First-principles data

YMgIr in Pnma was studied in r2SCAN, where its shear modulus equals 40.3 GPa, its Young's modulus equals 107 GPa, its Poisson ratio equals 0.32, its density equals 8.27 g/cm³, its hydrostatic bulk modulus equals 99.8 GPa and its universal anisotropy index equals 0.24.